We ran PBEsol on YSn<sub>2</sub>N<sub>3</sub> (#139) and found that its unit cell volume (Z = 2) is 170.4 Å³ and its volume per atom is 14.20 Å³.

We ran r²SCAN+U on La<sub>3</sub>Bi<sub>5</sub>O<sub>12</sub> (#1) and found that its volume of the unit cell (Z = 2) is 732.8 Å³ and its volume per atom is 18.32 Å³.

We ran r2SCAN on Y<sub>4</sub>N<sub>2</sub>STe<sub>2</sub> (#12) and found that its cell volume V is 437.1 Å³ and its number of formula units Z is 2.

We ran LAK on B<sub>7</sub>N<sub>2</sub>P<sub>5</sub> (#119) and found that its unit cell volume is 283.4 Å³ and its number of formula units Z is 2.

When Mn2SiO4 (Pnma) is calculated with LDA, the volume of the unit cell is 302.7 Å³ and the number of formula units Z is 4.

We ran PBEsol on In2ZnN (Cmcm) and found that its conventional cell volume is 266.3 Å³ and its number of atoms in the cell is 16.

We ran r2SCAN on Ni<sub>2</sub>InGa (#25) and found that its unit-cell volume is 184.3 Å³, its number of atoms in the cell is 12 and its volume per atom is 15.36 Å³.

We ran r2SCAN on Ca<sub>6</sub>PtAu (#38) and found that its unit-cell volume (16 atoms) is 509.8 Å³.